First-principles data

Crystal; Symmetry; System; Functional; Density of electronic states g(E) within roughly 0.4 eV on either side of the Fermi level [states/eV per atom]
Pd2AuSn4; No. 166; neutral Sn-on-Au antisite, supercell size: 28 atoms; r²SCAN; 0.334